| crystal | symmetry | experimental value | method | remark | result |
|---|---|---|---|---|---|
| a-SiN₀.₇₈₆ (2.637 g/cm3) | - | - | r2SCAN+rVV10 | a learned potential made the glass; this method failed its lab check; its conductivities tend to be low | κAF(100 K) 0.444 W/(m·K); κAF(150 K) 0.678 W/(m·K); κAF(200 K) 0.842 W/(m·K); κAF(250 K) 0.956 W/(m·K); κAF(400 K) 1.14 W/(m·K); κAF(500 K) 1.20 W/(m·K) |
| Bi2Te3-type In₂Te₃ | - | In2Te3 (F-43m): band gap = 1.0 eV (298 K) | r2SCAN+rVV10 | - | calculated band gap Eg 0.0 eV |
| trigonal Ga₃Al₃P₂Sb₄ | P3m1 | - | PBEsol | - | formation energy per atom -0.2 eV/atom |
| hexagonal Y₂Pt₃Zn | P6₃/mmc | - | r2SCAN | - | Y 4d projected DOS at the Fermi level (states/eV per Y atom) 0.60; Pt 5d projected DOS at the Fermi level (states/eV per Pt atom) 0.18; Zn 3d projected DOS at the Fermi level (states/eV per Zn atom) 0.012 |
| tetragonal SrY₃Zn₄ | P4/mmm | - | r2SCAN | - | DOS at EF 0.75 per eV per atom |
| orthorhombic C₃H₇NNiO₇ | P2₁2₁2₁ | - | HSE06 | - | calculated band gap Eg 5.8 eV |
| RbKTe | Pnma | - | HSE06 | - | calculated band gap Eg 2.8 eV |
| rhombohedral Na₃Cu₃As₂ | R3̄m | - | r2SCAN shifted to the HSE06 gap | - | calculated excess of the optical onset over the energy gap 0.28 eV; maximum theoretical PV efficiency for a 0.5-micrometer-thick absorber (direct absorption only) 23.0 % |